Computed values

Y3Rh2PdSn3 (P-62m) was studied in DFT-r2SCAN, where its number of 5s electrons per tin atom in filled states equals 1.3, its DOS-weighted average of E − EF over occupied Sn 5s states equals -7.85 eV, its number of 5p electrons per tin atom in filled states equals 2.8 and its DOS-weighted average of E − EF over occupied Sn 5p states equals -2.83 eV.
Within DFT-r2SCAN, Cu2O(AsO4) (Pnnm) is found to have a number of 3d electrons per copper atom in filled states of 9.1, a DOS-weighted average of E − EF over occupied Cu 3d states of -2.60 eV, a number of 4s electrons per arsenic atom in filled states of 0.5, a DOS-weighted average of E − EF over occupied As 4s states of -9.61 eV, a number of 4p electrons per arsenic atom in filled states of 1.2 and a DOS-weighted average of E − EF over occupied As 4p states of -5.70 eV.
Within DFT-r2SCAN, Rb3CdZn2F9 (P-3m1) is found to have a number of 4p electrons per rubidium atom in filled states of 6.0, a centre of gravity of the occupied Rb 4p states with respect to the top of the valence band of -7.85 eV, a number of 4d electrons per cadmium atom in filled states of 9.9, a centre of gravity of the occupied Cd 4d states with respect to the top of the valence band of -5.62 eV, a number of 3d electrons per zinc atom in filled states of 10 and a centre of gravity of the occupied Zn 3d states with respect to the top of the valence band of -3.17 eV.
AcFePuO6 (P312) was studied in r2SCAN+U, where its number of 6d electrons per plutonium atom in filled states equals 1.6, its centre of gravity of the occupied Pu 6d states with respect to the top of the valence band equals -3.94 eV, its number of 5f electrons per plutonium atom in filled states equals 4.7, its centre of gravity of the occupied Pu 5f states with respect to the top of the valence band equals -2.14 eV, its number of 2p electrons per oxygen atom in filled states equals 4.7 and its centre of gravity of the occupied O 2p states with respect to the top of the valence band equals -2.79 eV.
Nd3Pd5Sn5 (C2/m) was studied in DFT-r2SCAN, where its number of 5d electrons per neodymium atom in filled states equals 2.2, its DOS-weighted average of E − EF over occupied Nd 5d states equals -2.41 eV, its number of 4d electrons per palladium atom in filled states equals 9.3, its DOS-weighted average of E − EF over occupied Pd 4d states equals -3.22 eV, its number of 5s electrons per tin atom in filled states equals 1.4 and its DOS-weighted average of E − EF over occupied Sn 5s states equals -7.65 eV.
Within DFT-r2SCAN, Sc2Ni2Bi (P4/mbm) is found to have a number of 3d electrons per scandium atom in filled states of 2.0, a DOS-weighted average of E − EF over occupied Sc 3d states of -2.11 eV, a number of 3d electrons per nickel atom in filled states of 8.9, a DOS-weighted average of E − EF over occupied Ni 3d states of -1.85 eV, a number of 6s electrons per bismuth atom in filled states of 1.7 and a DOS-weighted average of E − EF over occupied Bi 6s states of -11.76 eV.
K3Sc3NpS8 (R-3m) was studied in r2SCAN+rVV10, where its number of 3p electrons per potassium atom in filled states equals 6.0, its centre of gravity of the occupied K 3p states with respect to the top of the valence band equals -13.61 eV, its number of 3d electrons per scandium atom in filled states equals 1.6, its number of 6d electrons per neptunium atom in filled states equals 2.4, its number of 5f electrons per neptunium atom in filled states equals 3.9 and its centre of gravity of the occupied Np 5f states with respect to the top of the valence band equals -0.80 eV.
Sr6Sn2N (P-3m1) was studied in DFT-r2SCAN, where its number of 5s electrons per tin atom in filled states equals 1.7, its centre of gravity of the occupied Sn 5s states with respect to the top of the valence band equals -6.44 eV, its number of 5p electrons per tin atom in filled states equals 4.4, its centre of gravity of the occupied Sn 5p states with respect to the top of the valence band equals -1.01 eV, its number of 2p electrons per nitrogen atom in filled states equals 4.9 and its centre of gravity of the occupied N 2p states with respect to the top of the valence band equals -2.09 eV.
Within r2SCAN+rVV10, RbK2SbCl6 (R3) is found to have a number of 4p electrons per rubidium atom in filled states of 6.0, a centre of gravity of the occupied Rb 4p states with respect to the top of the valence band of -9.40 eV, a number of 3p electrons per potassium atom in filled states of 6.0, a centre of gravity of the occupied K 3p states with respect to the top of the valence band of -12.10 eV, a number of 5s electrons per antimony atom in filled states of 2.0 and a centre of gravity of the occupied Sb 5s states with respect to the top of the valence band of -6.84 eV.
Within DFT-r2SCAN, CaLa2Rh4As3 (P-4m2) is found to have a number of 4s electrons per arsenic atom in filled states of 1.5, a DOS-weighted average of E − EF over occupied As 4s states of -11.68 eV, a number of 4p electrons per arsenic atom in filled states of 3.7 and a DOS-weighted average of E − EF over occupied As 4p states of -3.91 eV.
Sr4Nb3O10 (I4/mmm) was studied in DFT-r2SCAN, where its number of 4d electrons per niobium atom in filled states equals 3.0, its DOS-weighted average of E − EF over occupied Nb 4d states equals -5.66 eV, its number of 2p electrons per oxygen atom in filled states equals 5.1 and its DOS-weighted average of E − EF over occupied O 2p states equals -6.05 eV.
Ti5VGa6 (Immm) was studied in DFT-r2SCAN, where its number of 3d electrons per titanium atom in filled states equals 3.0, its DOS-weighted average of E − EF over occupied Ti 3d states equals -1.59 eV, its number of 3d electrons per vanadium atom in filled states equals 3.9, its DOS-weighted average of E − EF over occupied V 3d states equals -1.60 eV, its number of 4s electrons per gallium atom in filled states equals 1.1 and its DOS-weighted average of E − EF over occupied Ga 4s states equals -7.09 eV.